Crystal	Symmetry	Theory	Mean net atomic charge of Hf from Bader analysis [e]	Mean net atomic charge of Ga from Bader analysis [e]	Mean net atomic charge of N from Bader analysis [e]
hexagonal GaHf₂N	P6₃/mmc, hexagonal	r2SCAN	1.56	-1.12	-2.00